DFT results

O7 Ta1 Y3 [C2221, no. 20]
functional: r²SCAN
electron density of states mass: 1.7 m_e
effective density of conduction states at 300 K: 5.6e+19 per cm³
distance to the next conduction band: 0.08 eV
hole mass: 2.0 m_e
hole density of states mass: 2.2 m_e
effective density of valence states at 300 K: 8e+19 per cm³

NaErP4O12 [P21/c]
functional: r²SCAN
electrons per atom (filled shells, Er 5d): 1.1
band centre from the valence band top (filled shells, Er 5d): -3.57 eV
electrons per atom (filled shells, P 3p): 1.1
band centre from the valence band top (filled shells, P 3p): -5.59 eV
electrons per atom (filled shells, O 2p): 5.0
band centre from the valence band top (filled shells, O 2p): -2.73 eV

Bi12GeO20(100) covered by BeO(11-20)
functional: r²SCAN+rVV10 with HSE06 band edges
valence offset (film less substrate): -1.07 eV
conduction offset (film less substrate): 5.16 eV

Os(NH3)4(NO)Cl3 [I4mm]
functional: r²SCAN+rVV10
energy above hull: 63 meV/atom
cohesive energy: 3.66 eV/atom
density: 2.92 g/cm³
formation energy with spin-orbit coupling: -0.591 eV/atom